Simulation summary

tetragonal Ge3Ta5 in No. 140 by the Boltzmann equation for a metal (on r²SCAN's electron-phonon coupling, with PBEsol's spin-orbit correction) → electron mean free path λ (300 K) 4.6 nm, phonon contribution to the electrical resistivity at 300 K 41.74 μΩ-cm, r2SCAN resistivity of a square wire of width 8 nm at 300 K, including any spin-orbit correction 55.1 μΩ-cm, r2SCAN Drude scattering time τ of electrons at 300 K, including any SOC correction 9.1 fs, maximum-to-minimum directional resistivity ratio from r2SCAN with any spin-orbit coupling correction 1.21, lowest principal value of ρe-ph at 300 K from r2SCAN with any correction for spin-orbit interaction 39.34 μΩ-cm; vs expt.: resistivity 159.9 μΩ cm (α, 298 K)